First-principles data

- caesium hexafluorohafnate (space group Fm-3m): r2SCAN unit-cell volume (36 atoms) 784.8 Å³